Simulation summary

[SCAN] D-type Er₂S₃ (remark: 4f levels left out): calculated band gap = 1.78 eV; vs expt.: band gap = 2.58 eV (monoclinic, single crystal)